Computed values

Calculations on a scheelite-type SrZnF4(101)/cubic Ge(111) junction, lattice match 3 with r2SCAN+rVV10 yield a work of separation of 1.10 J/m², a shortest distance across of 1.83 Å and an interface dipole of 0.529 eV. Calculations on silver metaborate (I-42d) with r2SCAN meta-GGA yield a highest phonon frequency of 1014 cm-1, a highest longitudinal phonon frequency at gamma of 999 cm-1, a mean phonon frequency of 461 cm-1, a Debye temperature of the mean phonon frequency of 885 K, a widest phonon gap of 32 cm-1 and a zero point energy of 85.8 meV/atom. With r2SCAN meta-GGA, we obtain for WFeB (Pnma) a percent change of axes for 1 percent of volume (a) of 0.28, a percent change of axes for 1 percent of volume (b) of 0.31 and a percent change of axes for 1 percent of volume (c) of 0.41. With r2SCAN+rVV10, we obtain for a cubic Sc3InN(110)/mullite-type Bi2Al4O9(010) junction (remark: this method failed a lab check: work of separation) a work of separation of 2.84 J/m². With r2SCAN meta-GGA, we obtain for BaPdPt2Si2 (P-3m1) a permittivity at 633 nm (ε1) of -0.12 and a permittivity at 633 nm (ε2) of 12. With r2SCAN+SOC, we obtain for Ba3Al2P4 (Pnma) a undoped Seebeck coefficient with scattering by density of states (900 K) of -302 μV/K. Calculations on La2GeS (R-3m) with r2SCAN+rVV10 yield a formation energy of -1.7 eV/atom. Calculations on Ti5WMn4 (P4/mmm) (at 4 GPa) with DFT-LDA yield a density of states within about 0.2 eV of the Fermi level of 1.128 states/eV per atom. Calculations on the (010) surface of SrPt4P6 (C2/c) with r2SCAN meta-GGA yield a surface ionization energy of 4.4 eV. Calculations on barium stannate (C2/m) with HSE06 hybrid DFT yield a computed smallest direct gap of 3.971 eV. Measurements on BaSnO3 (Pm-3m) find a smallest direct gap of 3.5 eV (single crystal, onset of direct absorption, approximate, ellipsometry). Calculations on Zr5NiPb3 (P63/mcm) with r2SCAN meta-GGA yield a bulk modulus of 108 GPa. Calculations on the (010) surface of IrSb2 (P21/c) (9.8 Å thick layer) with DFT (PBEsol) yield a work function of 4.8 eV. With r2SCAN+rVV10, we obtain for the (111) surface of K2CuCl5 (I4mm) a surface energy of 0.3 J/m2. Calculations on Ni3ZnSi5 (C2/c) with r2SCAN meta-GGA yield a formation energy of -0.4 eV/atom. With r2SCAN, with independent particles, we obtain for YFe4Ge2 (Pnnm) a film's extinction coefficient k at 365 nm of 2.12 and a film's refractive index n at 365 nm of 2.29. Calculations on a vacancy on the P sublattice (V_P) in AgBiP2S6 (P-1) (2i position, fractional coordinates 0.06, 0.39, 0.93) with HSE06 hybrid DFT (remark: further charges may be stable) yield a transition level above valence band (+1/-1) of 1.07 eV, a transition level below conduction band (+1/-1) of 0.84 eV, a transition level above valence band (-1/-3) of 1.81 eV and a transition level below conduction band (-1/-3) of 0.10 eV. With HSE06, with r2SCAN's spin-orbit correction, we obtain for PbSe3 (P21/m) a computed band gap in the photodiode of 0.86 eV. With r2SCAN+rVV10, we obtain for SrLaAgTe3 (P21/m) a volume of 34 Å³/atom. With r2SCAN meta-GGA, we obtain for Ti2Ni2SnSb (I-42d) (600 K) a median free path (heat carriers) of 30 nm, a median speed (heat carriers) of 2.9 km/s and a median lifetime (heat carriers) of 10 ps. Calculations on Ba2GaAsO (P21/m) with r2SCAN+rVV10 yield a hole mass (along b) of 0.39 m_e, a hole mass (at 16° from the normal to the bc plane) of 0.41 m_e and a hole mass (at 16° from c) of 2.1 m_e. Calculations on eta-Nb3Ni2Si with r2SCAN meta-GGA yield an interband ε2 (3 eV) of 19 and an interband ε2 (5 eV) of 11. Calculations on Sc3Mg2Ru (Cmmm) with r2SCAN meta-GGA yield an elastic constant (C11) of 110 GPa, an elastic constant (C12) of 55.5 GPa, an elastic constant (C13) of 47.3 GPa, an elastic constant (C22) of 120 GPa, an elastic constant (C23) of 52.9 GPa and an elastic constant (C33) of 75.1 GPa. Calculations on Ca2La5Si2 (Cmce) with r2SCAN meta-GGA yield an electrons per atom (filled shells, La 5d) of 2.3, a band centre from the Fermi level (filled shells, La 5d) of -1.18 eV, an electrons per atom (filled shells, La 4f) of 0.1, a band centre from the Fermi level (filled shells, La 4f) of -0.99 eV, an electrons per atom (filled shells, Si 3p) of 2.8 and a band centre from the Fermi level (filled shells, Si 3p) of -2.08 eV. Calculations on Ba7In2Se6F8 (C2/m) with r2SCAN meta-GGA yield a highest polar longitudinal frequency of 315 cm-1.